calcium magnesium sulfide CaMg4S5 [C2/m, No. 12], temp. 600 K / r2SCAN / ω at 50% κph accumulation: 99 cm-1 / ω at 90% κph accumulation: 243 cm-1
Cu2Zn0.75Co0.25GeS4 [I-42m, No. 121], random-alloy phase / r2SCAN / V/N: 18 Å³/atom
strontium iridium phosphide SrIr4P3 [P4/mmm, No. 123] / r2SCAN / Sr-4d N(EF) per eV per Sr atom: 0.16 / Ir-5d N(EF) per eV per Ir atom: 0.29 / P-3p N(EF) per eV per P atom: 0.23
hafnium antimonide HfSb [P2_13, No. 198], (110)-oriented surface, top layer Sb, then HfSb / r2SCAN / work function: 4.5 eV
AgIn2Ga9 intermetallic [P4/mmm, No. 123] / r2SCAN / reflectance at 450 nm: 87 % / reflectance at 550 nm: 88 % / reflectance at 633 nm: 88 % / reflectance at 650 nm: 88 %
yttrium scandium telluride YScTe2 [R-3m, No. 166] / r2SCAN / formation energy from the elements: -1.4 eV atom⁻¹
alpha-Be17Ti2 / r2SCAN / Ti-3d N(EF) per eV per Ti atom: 0.76
NiCuSb2 [P-3m1] / r2SCAN / formation energy from the elements: -0.1 eV atom⁻¹
NaAcO2 [I41/amd] / r2SCAN / electron density-of-states effective mass: 0.39 m_0 / conduction-band effective DOS at 300 K: 6.1e+18 cm^-3 / energy separation to the next conduction band: 2.20 eV / hole eff. mass: 1.2 m_0 / density of states effective mass of holes: 4.6 m_0 / effective density of states for holes at T = 300 K: 2.5e+20 cm^-3
zirconium manganese germanide Zr2Mn3Ge [C2/m, No. 12] / r2SCAN / Vzz(Zr): -3.78 ×10²¹ V/m² / Zr quadrupolar asymmetry parameter ηQ: 0.08 / Zr quadrupolar coupling constant CQ (absolute value): 16.1 MHz / highest zero-field quadrupole resonance frequency of the Zr nuclei: 4.83 MHz / Vzz(Ge): 2.30 ×10²¹ V/m² / Ge quadrupolar asymmetry parameter ηQ: 0.18
baddeleyite-type LuOF / r2SCAN+SOC / valence-band spin splitting: 0.00 meV / valence-band spin-splitting coefficient α: 0.00 eV Å / SOC-induced conduction-band spin splitting: 0.00 meV / spin-splitting parameter α of the conduction band: 0.00 eV Å
Ti2Sr2Sb2OF2 [I4/mmm, No. 139] / r2SCAN / Vzz(Sr): 1.33 ×10²¹ V/m² / Sr quadrupolar asymmetry parameter ηQ: 0.08 / Sr quadrupolar coupling constant CQ (absolute value): 9.83 MHz / highest zero-field quadrupole resonance frequency of the Sr nuclei: 1.64 MHz / Vzz(Ti): 6.30 ×10²¹ V/m² / Ti quadrupolar asymmetry parameter ηQ: 0.05